1. Ca3Al3NbSi2O14 [P321], N on O's site, site 6g at 0.09 0.23 0.76: r2SCAN with HSE06 band edges emission linewidth at room temperature for electron capture by the 0 charge state 0.82 eV
2. InCuSiS4 [I-4, No. 82], N dopant on a S site (NS): r2SCAN with HSE06 band edges emission linewidth at room temperature for electron capture by the 0 charge state 0.32 eV
3. AlZnSbTe [R3m, No. 160], Te on the Sb site (TeSb): r2SCAN+rVV10 with HSE06 band edges emission FWHM at room temperature for hole capture in charge state -1 0.29 eV
4. BaSr2GaO4F [I4/mcm], O vacancy: r2SCAN with HSE06 band edges (remark: further charges may be stable) emission linewidth at room temperature for electron capture by the +1 charge state 0.65 eV
5. thortveitite (Sc2Si2O7), F dopant on an O site (FO), 8j site at (0.24, 0.16, 0.21): r2SCAN with HSE06 band edges emission FWHM at room temperature for hole capture in charge state 0 0.73 eV
6. MgSiAsP [Cc], Si on Mg's site: r2SCAN with HSE06 band edges emission FWHM at room temperature for hole capture in charge state +1 0.35 eV
7. LaKS2 [R-3m, No. 166], N dopant on a S site (NS): r2SCAN+rVV10 with HSE06 band edges emission linewidth at room temperature for electron capture by the 0 charge state 0.44 eV
8. MoY6O12 [R-3, No. 148], Y interstitial (Y_i): DD-RSH-CAM (remark: further charges may be stable) emission FWHM at room temperature for hole capture in charge state +2 0.72 eV
9. In(SeO3)(OH) [P-1], Zr on In's site, site 2i at 0.31 0.69 0.49: r2SCAN with HSE06 band edges emission FWHM at room temperature for hole capture in charge state -1 0.81 eV
10. SnTe3O8 [Ia-3, No. 206], Al dopant on a Sn site (AlSn): r2SCAN with HSE06 band edges (remark: further charges may be stable) emission linewidth at room temperature for electron capture by the 0 charge state 0.68 eV
11. stibnite (Sb2S3), Sb vacancy defect (VSb), Wyckoff position 4c at (0.03, 0.25, 0.17): r2SCAN+rVV10 with HSE06 band edges emission linewidth at room temperature for electron capture by the +2 charge state 0.31 eV
12. NaKS [Pnma, No. 62], Tb dopant on a Na site (TbNa): r2SCAN with HSE06 band edges (remark: further charges may be stable) emission FWHM at room temperature for hole capture in charge state +1 0.47 eV